{"formula": "IrMg2Sr", "sg": "Cmcm", "xc": "r2SCAN", "(ρλ)_max (worst transport axis) [×10⁻¹⁶ Ω m²]": 20.9}